Computed values

Q: What does r2SCAN give for Hf8Co2Pt [C2/m]?
A: The nearest-neighbour bond length d(Hf–Co) is 2.38 Å and the nearest-neighbour bond length d(Hf–Pt) is 2.78 Å.

Q: What does r2SCAN give for Ag7Sn [Fm-3m]?
A: The Ag–Ag nearest-neighbor distance is 2.94 Å and the nearest-neighbour bond length d(Ag–Sn) is 2.94 Å.

Task: estimate the r2SCAN result for cesium mercury fluoride (Cs₂HgF₄) [I4/mmm, No. 139].
Answer: nearest-neighbour bond length d(Hg–F) 2.24 Å and nearest-neighbour bond length d(Cs–F) 2.94 Å

Task: estimate the r2SCAN result for cheremnykhite (Pb₃Zn₃V₂TeO₁₄).
Answer: nearest-neighbour bond length d(V–O) 1.68 Å, nearest-neighbour bond length d(Te–O) 1.93 Å, nearest-neighbour bond length d(Zn–O) 1.93 Å and nearest-neighbour bond length d(Pb–O) 2.34 Å